Simulation summary

crystal; space group; theory; remark; result
Nb3GeN; #63; r2SCAN meta-GGA; metallic, and in good metals electrons carry most of the heat; "bulk/shear modulus ratio 2.24; v_l 6.55 km s⁻¹; shear sound velocity 3.47 km s⁻¹; v_m 3.88 km s⁻¹; Debye temperature T_D 474 K; minimum lattice contribution to the thermal conductivity 1.3 W/(m K)"
La2Rh2In; #71; r2SCAN meta-GGA; -; "modulus of rigidity 16.5 GPa; Young's modulus of elasticity 46.6 GPa; Poisson's ratio ν 0.41; density 8.45 g/cm³; bulk modulus −V(∂P/∂V) 89.5 GPa; Ranganathan–Ostoja-Starzewski anisotropy index 2.0"
Sr3B2Se6; #15; r²SCAN+rVV10 shifted to the HSE06 gap; -; "computed excess of the optical onset over the energy gap 0.81 eV; direct absorption onset at α = 10 μm⁻¹ 3.97 eV; direct absorption coefficient at 589 nm 0.00 per μm; η_max of an ideal 0.5 μm thick solar cell (direct transitions only) 1.9 %"
BaMgH4; #63; HSE06 hybrid DFT; -; "computed direct gap E_g^dir 3.60 eV; computed electronic band gap E_g with SOC included 3.28 eV"